1. BaHI (barium hydride iodide) [P4/nmm]: a calculation of effective masses (r²SCAN on HSE06+D3's structure, without spin-orbit coupling) mean hole mass 0.77 mₑ, density-of-states mass of the electrons 0.49 mₑ, electron mass in the lightest direction 0.39 mₑ, electron mass in the heaviest direction 0.82 mₑ, electrons' distance to the next band at their edge 1.48 eV, density-of-states mass of the holes 0.76 mₑ
2. KLiSe [P4/nmm]: HSE06 calculated band gap 3.5 eV
3. CuLa2KTeS3 [Cmcm]: r2SCAN magnetic moment 0.0 μB/atom
4. I2O5 [Fdd2]: r²SCAN+D4 magnetic moment 0.0 μB/atom
5. D022 vanadium trialuminide [I4/mmm], uniaxial [110] strain of -2.4%: PBE (remark: doubtful) density of states within about 0.2 eV of the Fermi level 0.191 states/eV per atom
6. PtPdLi2 [Pnma], wavelength: 633, thickness: 10: r²SCAN+rVV10 least plasma energy over polarisations 3.18 eV, ratio of the second-greatest to the greatest of the three principal plasma energies 0.90, reflectance at 633 nm 60 %, plasmonic quality −ε1/ε2 at 633 nm 0.90, lightness L* 81, redness a* 0.00
7. K3P (potassium phosphide) [P63/mmc], (0001) surface, 15.2 Å thick film: PBE+D3 calculated smallest direct gap 0.339 eV
8. NiLaBN [P4/nmm]: MACE-MPA-0 (machine-learned potential) formation energy -1.0 eV/atom
9. EuGdAlO4 [I4mm]: PBE formation energy -3.1 eV/atom
10. Pt2Li5H10 [P4/m]: r2SCAN formation energy -0.3 eV/atom
11. Ba2Al2GeSi [P-6m2]: r²SCAN+rVV10 density 4.27 g/cm³, energy above competing phases 1 meV/atom, cohesive energy 4.00 eV/atom, states at Fermi level 0.46 per eV per atom
12. Ta6CN2 [P312]: r2SCAN magnetic moment 0.0 μB/atom
13. FePS [P21/c]: Slack's formula on r²SCAN's elastic constants lattice thermal conductivity at 300 K by Slack's formula 59.8 W/(m K)
14. antifluorite lithium selenide [Fm-3m]: PBEsol shear modulus (Hill average) 26.86 GPa, Young's modulus (Hill average) 64.31 GPa, elastic constant C11 68.33 GPa, elastic constant C12 18.88 GPa, elastic constant C44 28.39 GPa, highest zone-centre vibration of the computed cell 461.2 cm⁻¹
15. BaHgC2O6 [R-3]: HSE06 calculated band gap 3.8 eV
16. ZrHfGe2O8 [I-4], -0.75% equibiaxial strain in (001): PBEsol volume 10 Å³/atom
17. HgCd2SSe2 [I-4m2]: Stillinger-Weber (force field) bulk modulus 55 GPa
18. AgYPo2 [P3m1]: HSE06 calculated least direct gap 1.29 eV, density 7.33 g/cm³, energy above competing phases 33 meV/atom
19. Ni2MgY2 [P4/mbm]: r2SCAN volume 20 Å³/atom
20. Zr2LaNaO6 [P4/mmm], pressurized to 16 GPa: r2SCAN (remark: doubtful) hole mass (harmonic mean over directions) 1.389 m_e
21. Aurivillius oxyfluoride NiBi2O2F4 [I4/mmm]: r2SCAN largest atomic moment 1.66 μB, magnetisation 0.00 T, lead of parallel spins over the best other order -98 meV per magnetic atom
22. AlNiHf [P-62m]: r2SCAN density 9.48 g/cm³, energy above competing phases -66 meV/atom, cohesive energy 5.54 eV/atom, states at Fermi level 0.30 per eV per atom
23. GaNi2Zr [Fm-3m], lattice parameters set to TiNi2Ga values: LDA density of states within about 0.2 eV of the Fermi level 0.721 states/eV per atom, mean Fermi velocity 3.493 10⁵ m/s, shear modulus (Hill average) 58.41 GPa, Young's modulus (Hill average) 164.4 GPa, elastic constant C11 358.6 GPa, elastic constant C12 265.8 GPa
24. Cd4Rh2Cs [P4/mmm]: r2SCAN magnetic moment 0.0 μB/atom
25. BaWF6 [C2/m]: r²SCAN+U volume 15 Å³/atom
26. ZnSiB2O6 [P2]: r2SCAN formation energy -2.4 eV/atom
27. rock-salt BaS [Fm-3m], -1% biaxial strain in the (001) plane: HSE06@PBE calculated smallest direct gap 3.092 eV [measured: unstrained BaS (NaCl structure, Fm-3m): smallest direct gap = 3.94 eV (2 K, at X)]
28. IrY2Ge6 [Amm2]: r2SCAN volume 20 Å³/atom
29. Pd3Tl2Se2 [R-3m]: PBE formation energy -0.3 eV/atom
30. PbSeO3 (lead selenite) [P21/m]: r²SCAN+rVV10 lowest optical vibration at Γ 55 cm⁻¹, highest vibration at Γ, with the longitudinal shift 810 cm⁻¹, least principal static permittivity 14.37
31. BaAl2O7B2 [C2]: r2SCAN shear modulus 18 GPa, Young's modulus 47 GPa
32. CdNaCsSe2 [I-4m2]: r2SCAN electronic permittivity by r2SCAN 4.75